{"formula": "NaMg4Sb3", "sg": "P4/mmm", "case": "at 2 GPa", "xc": "HISS+SOC", "lowest zone-center optical phonon frequency (negative if imaginary) [1/cm]": -33.90}
{"formula": "InAl₃Se₄", "sg": "No. 186", "xc": "rVV10", "lowest zone-center optical phonon frequency (negative if imaginary) [1/cm]": 12.37}
{"formula": "AuSbO4", "sg": "C2/c", "xc": "PBEsol", "lowest zone-center optical phonon frequency (negative if imaginary) [1/cm]": 88.29, "direction-averaged optical dielectric constant": 4.743, "static refractive index n(0) averaged over directions": 2.178}
{"formula": "MoZr₃STe₇", "sg": "No. 156", "xc": "r2SCAN+rVV10", "lowest zone-center optical phonon frequency (negative if imaginary) [1/cm]": 17.11}
{"formula": "Cd₃HgSSe₃", "sg": "No. 6", "xc": "PET-OMAD-S (machine-learned potential)", "lowest zone-center optical phonon frequency (negative if imaginary) [1/cm]": 21.28}
{"formula": "RbKP₂F₈", "sg": "No. 5", "xc": "r2SCAN", "lowest zone-center optical phonon frequency (negative if imaginary) [1/cm]": 52.80, "direction-averaged optical dielectric constant": 2.045, "static refractive index n(0) averaged over directions": 1.430}
{"formula": "alpha-carbon monoxide", "case": "at 0.5 GPa", "xc": "vdW-DF3-opt2", "lowest zone-center optical phonon frequency (negative if imaginary) [1/cm]": 45.05}
{"formula": "Cs₃RbNa₂As₂", "sg": "No. 156", "case": "lattice parameters set to Cs₃RbNa₂P₂ values", "xc": "PBEsol", "lowest zone-center optical phonon frequency (negative if imaginary) [1/cm]": 34.50}
{"formula": "Cs₂Mg₂SbBi", "sg": "No. 99", "xc": "PBEsol", "lowest zone-center optical phonon frequency (negative if imaginary) [1/cm]": 49.71}
{"formula": "ZrV₄Mo", "sg": "No. 216", "xc": "GAM", "lowest zone-center optical phonon frequency (negative if imaginary) [1/cm]": 171.8}
{"formula": "B2 NiMn", "case": "[110] axis strained uniaxially by +0.8%", "xc": "PET-OMat-S (machine-learned potential)", "lowest zone-center optical phonon frequency (negative if imaginary) [1/cm]": 239.7}
{"formula": "Ga₄Pb", "sg": "No. 87", "case": "lattice parameters set to Al₄Pb values", "xc": "r2SCAN", "lowest zone-center optical phonon frequency (negative if imaginary) [1/cm]": 51.42}
{"formula": "TiNbMoCo", "sg": "No. 216", "xc": "SevenNet-l3i5 (machine-learned potential)", "lowest zone-center optical phonon frequency (negative if imaginary) [1/cm]": 47.98}
{"formula": "MgCd₂Zn₂O₅", "sg": "No. 160", "xc": "PBEsol", "lowest zone-center optical phonon frequency (negative if imaginary) [1/cm]": 33.72, "mean κ_lat (T = 300 K) [W m-1 K-1]": 11.51, "lattice thermal conductivity perpendicular to the c axis at 300 K [W m-1 K-1]": 15.05, "average κL at 300 K (isotopically pure) [W m-1 K-1]": 12.09}
{"formula": "Y₃GaAlN₅", "sg": "No. 107", "xc": "PBEsol", "lowest zone-center optical phonon frequency (negative if imaginary) [1/cm]": -257.5}
{"formula": "Mo₂TiSi₃", "sg": "No. 38", "case": "[010] axis strained uniaxially by +1.5%", "xc": "MACE-MPA-0 (machine-learned potential)", "lowest zone-center optical phonon frequency (negative if imaginary) [1/cm]": 102.7}